Simulation summary

formula; space group; functional; remark; total magnetic moment per formula unit [μB]
As4Co6Mn; P-6m2; DFT (r2SCAN); the magnetic order is undecided; 7.52
CrTe; I-4m2; DFT (r2SCAN); not the ground state; 0.00
Ru3Th; Cmcm; DFT (r2SCAN); -; 0.00
Fe6Ta7; R-3m; r2SCAN+rVV10; -; 0.00
defect chalcopyrite Ga2MnS4; -; DFT (r2SCAN); -; 0.00
Cs2PdBr4; C2/m; DFT (r2SCAN); -; 0.00
Cu3In2Ti; P4/mmm; HSE12s; another spin order may be lower; 1.02
InMgPTe; Pmn21; r2SCAN+rVV10; -; 0.00
Hf6MnPd4Ti; I4mm; DFT (r2SCAN); "not the ground state; doubtful"; 2.23
Ba5Fe2O6Po2; I4/mmm; DFT (r2SCAN); -; 0.00
Sr2Ca2IrO6; C2; DFT (r2SCAN); -; 1.00
CoFeCr4S8; F-43m; DFT (PBE); "not the ground state; doubtful"; 11.75